DFT results

Ag₂AsCaPSr (P3̄m1, No. 164) by DFT (r2SCAN) => volume per atom 23 Å^3/atom
tetragonal CuGaTe₂(110) on top of tetragonal CdSnP₂(110) by r²SCAN+rVV10 => interfacial separation energy per unit area 1.36 J m⁻², minimum film–substrate interatomic distance 2.22 Å, interfacial dipole -0.12 eV
tetragonal SrZrO3 (I4/mcm) by DFT (r2SCAN) => distance to the convex hull 10 meV atom⁻¹, E_coh 6.78 eV atom⁻¹, density ρ 5.41 g cm⁻³ [measured: density = 5.3 g/cm³ (tetragonal perovskite, 1173 K, theoretical density)]
Cu₄Ga₂Sc₃ (C2/m, No. 12) by DFT (r2SCAN) => mean net atomic charge of Sc from Bader analysis 1.57 e, mean net atomic charge of Cu from Bader analysis -0.84 e, mean net atomic charge of Ga from Bader analysis -0.68 e